Calculated properties

[PET-OMAD-S (machine-learned potential)] ordered W₀.₅Mo₀.₅N in No. 156: bulk modulus = 274 GPa
[r2SCAN] rubidium indium gallium fluoride (Rb₂InGaF₆) in No. 225: V/N = 17.9 A^3/atom
[r²SCAN+U] thallium cobalt chloride (TlCoCl₃) in No. 221: calculated density = 5.22 g/cm3, signed distance to the hull of all other phases (positive above) = 27 meV atom⁻¹
[PBE] Fe₂O(PO₄)F in No. 9: magnetic moment = 0.00 μB per atom
[RPBE] Sc2In in P63/mmc: E_form = -0.37 eV/atom
[r2SCAN] BaFe₂AsP in No. 107: E_form = -0.74 eV/atom
[the learned potential PET-MAD, at its own relaxed structure and not DFT's] AuThTe in P4/nmm: mean atomic volume of the MLFF-optimized structure = 27.44 A^3/atom, MLFF-predicted E_form after MLFF relaxation = -1.076 eV/atom, ML-potential decomposition energy (negative if stable, all structures relaxed with the same potential) = 84 meV atom⁻¹
[r²SCAN+U] NiMn₂TeO₆ in No. 14: E_form = -1.59 eV/atom
[MACE-MPA-0 (machine-learned potential)] Ti2N2O in Cmc21: softest optical mode frequency at q = 0 (negative if unstable) = 79.78 1/cm
[r2SCAN] rhodium telluride (Rh₂Te₃) in No. 162 (remark: the magnetic order is undecided): energy by which FM order is favored over the best competing order = 1 meV per magnetic atom
[PET-OMat-S (machine-learned potential)] AlIn3N4 in P-43m: V/N = 14.5 A^3/atom
[r2SCAN] AlN: AlN with 1 C and 2 O added, and 2 N removed, in charge state −2, structure 9422a0: energy relative to the starting structure = -2.10 eV
[PBE+D3(BJ)] 3R-MoSSe, ultrathin sheet, 3L (remark: doubtful): E_vac − E_VBM = 3.71 eV
[r²SCAN+U+rVV10] α-MnO(OH): largest site-resolved magnetic moment = 3.30 μ_B, spontaneous magnetization = 0.00 T, energy by which FM order is favored over the best competing order = -35 meV per magnetic atom
[r2SCAN] Ag2Nb4O11 in Cmm2: calculated density = 5.66 g/cm3, signed distance to the hull of all other phases (positive above) = 25 meV atom⁻¹, atomization energy per atom = 6.09 eV/atom
[LDA] CdI2-type SnSe₂, ultrathin sheet, 4L: cleavage energy = 0.30 J m⁻²
[PBE] NaInS2 in R-3m, (11-20) surface, 3.8 Å film: surface EA = 3.29 eV
[r²SCAN+U] cadmium manganese oxide (Cd₃Mn₂O₅) in No. 166: E_form = -1.57 eV/atom
[PBE] Sn₂Ge₂C in No. 8: V/N = 22.6 A^3/atom
[r2SCAN] LiAsH₂ in No. 113: calculated density = 2.29 g/cm3, signed distance to the hull of all other phases (positive above) = 127 meV atom⁻¹, atomization energy per atom = 2.44 eV/atom
[r2SCAN] potassium lanthanum copper antimonide (KLaCu₂Sb₂) in No. 12: magnetic moment = 0.00 μB per atom
[r2SCAN] lanthanum iridium silicide (LaIr₂Si₂) in No. 129: calculated density = 10.93 g/cm3, signed distance to the hull of all other phases (positive above) = 23 meV atom⁻¹, atomization energy per atom = 6.61 eV/atom, Fermi-level density of states = 0.54 per eV per atom
[EAM (force field)] intermetallic TaMo₂Pt in No. 131: stiffness matrix element C44 = 76.96 GPa, ν (Hill average) = 0.330, longitudinal sound velocity vl (polycrystalline) = 5.088 km/s, transverse acoustic velocity vT in polycrystalline form = 2.561 km/s, Debye temperature from elastic constants = 335.3 K
[r2SCAN] PdSiSe in No. 29: calculated energy gap = 0.24 eV